r²SCAN+rVV10 gives orthorhombic C₁₂H₆F₂N₂O₄Zn in Fdd2 an unsigned quadrupole coupling constant (QCC) of N of 3.45 MHz, a max. NQR freq. (N) of 2.73 MHz, a main component Vzz of the EFG tensor at F of 27.8 ×10²¹ V/m² and a fluorine electric field gradient (EFG) asymmetry parameter of 0.18.
r2SCAN meta-GGA gives orthorhombic LaPtGa in Pnma an unsigned quadrupole coupling constant (QCC) of Ga of 19.5 MHz and a max. NQR freq. (Ga) of 10.3 MHz.